Within G0W0@HSE06, CdFeF4 (Cmmm) (start: HSE06) is found to have an Eg (G0W0/HSE06) of 4.03 eV, a spin-conserving Eg^dir (G0W0/HSE06) of 4.05 eV, a CBM exchange splitting (G0W0, HSE06 starting point) of 0.00 eV and a valence band edge spin splitting (HSE06+G0W0) of 0.00 eV.